Compound & Symmetry & System & Method & Remark & Local orbital moment on the most magnetic species [Bohr magnetons] & Strain-induced change in total energy [meV/atom] & Average in-plane stress (tensile positive) [GPa] \\
\hline
tetragonal Ru$_{2}$CoPt$_{4}$Cu & P4/mmm, No. 123 & -1.5% (001) biaxial strain & r2SCAN meta-GGA & doubtful & 0.077 & 5.588 & -4.380 \\